Calculated properties

## orthorhombic GdMnNiCu<sub>3</sub> (No. 38)
r2SCAN meta-GGA results
volume of the unit cell (Z = 2): 179.4 Å³
volume per atom: 14.95 Å³